DFT results

Within r2SCAN+U, U2ScBa3O9 in Cm, monoclinic is found to have a field gradient Vzz (Sc) of -0.89 ×10²¹ V/m², a field gradient's asymmetry (Sc) of 0.15, a quadrupole coupling size (Sc) of 4.73 MHz and a highest NQR line (Sc) of 1.01 MHz.
Within r²SCAN, Na4CeY3S8 in R-3m is found to have a field gradient Vzz (Y) of 1.76 ×10²¹ V/m² and a field gradient's asymmetry (Y) of 0.29.
Within r²SCAN, AlCa3Li2 in P-3m1, trigonal is found to have a field gradient Vzz (Al) of 0.32 ×10²¹ V/m², a field gradient's asymmetry (Al) of 0.00, a quadrupole coupling size (Al) of 1.14 MHz and a highest NQR line (Al) of 0.341 MHz.
Within r²SCAN, NiCo2La8 in Cm, monoclinic is found to have a field gradient Vzz (Co) of -7.69 ×10²¹ V/m², a field gradient's asymmetry (Co) of 0.33, a quadrupole coupling size (Co) of 78.1 MHz, a highest NQR line (Co) of 16.6 MHz, a field gradient Vzz (Ni) of -8.62 ×10²¹ V/m² and a field gradient's asymmetry (Ni) of 0.71.